Q: What does DFT (PBEsol) give for the zirconium titanium molybdenum carbide ZrTiMo₂C₄ (space group No. 12)?
A: The unit cell volume is 170.3 Å³ and the number of formula units Z is 2.

Task: estimate the r2SCAN+U result for FeCsGeO₄ (space group No. 173).
Answer: cell volume 254.4 Å³, number of atoms in the cell 14 and volume per atom 18.17 Å³

Task: estimate the r2SCAN+rVV10 result for Mn₄CdLi₅Rb₅Se₁₀ (space group No. 8).
Answer: unit cell volume 1258 Å³ and number of formula units Z 2

Q: What does PET-OMat-S (machine-learned potential) give for the calcium bismuth vanadium oxide Ca₂BiVO₆ (space group No. 87)?
A: The unit cell volume (20 atoms) is 268.9 Å³.

Q: What does MACE-MPA-0+D3(BJ) (machine-learned potential) give for C₈H₂₆Al₂N₄ (space group No. 2)?
A: The volume of the conventional unit cell (40 atoms) is 368.7 Å³.

Task: estimate the SevenNet-l3i5 (machine-learned potential) result for fresnoite-type TiSr₂Si₂O₈.
Answer: cell volume V 368.3 Å³, number of formula units Z 2 and volume per atom 14.17 Å³

Task: estimate the r2SCAN+U+rVV10 result for O3-CoO₂.
Answer: unit cell volume (hexagonal axes) 89.28 Å³, number of atoms in the cell 9 and volume per atom 9.920 Å³

Task: estimate the r2SCAN meta-GGA result for the calcium phosphide Ca₂P (space group No. 141).
Answer: volume of the conventional unit cell 406.8 Å³, number of formula units Z 4 and volume per atom 33.90 Å³

Task: estimate the r2SCAN meta-GGA result for PtAl3 (space group Pnma).
Answer: cell volume 260.6 Å³ and number of formula units Z 4

Task: estimate the rVV10 result for GdC2 (space group I4/mmm).
Answer: volume of the unit cell (6 atoms) 89.04 Å³

Task: estimate the r2SCAN meta-GGA result for the calcium copper nickel oxide Ca₃Cu₁₂NiO₁₆ (space group No. 42).
Answer: conventional cell volume 1361 Å³ and number of formula units Z 4

Task: estimate the r2SCAN meta-GGA result for the copper tantalum oxide CuTaO₃ (space group No. 2).
Answer: cell volume 128.2 Å³ and number of atoms in the cell 10

Task: estimate the r2SCAN meta-GGA result for the calcium platinum silicide CaPt₂Si (space group No. 63).
Answer: cell volume (16 atoms) 284.0 Å³

Task: estimate the DFT (PBE) result for the magnesium zinc cadmium oxide Mg₃ZnCdO₅ (space group No. 10).
Answer: cell volume V 210.8 Å³, number of atoms in the cell 20 and volume per atom 10.54 Å³

Task: estimate the r2SCAN meta-GGA result for the lanthanum nickel phosphide LaNi₂P₂ (space group No. 139).
Answer: cell volume V (Z = 2) 153.8 Å³

Q: What does DFT (PBE) give for the lithium aluminum silicide Li₁₄Al₂Si₃ (space group No. 166)?
A: The unit cell volume (hexagonal axes) is 869.8 Å³ and the number of atoms in the cell is 57.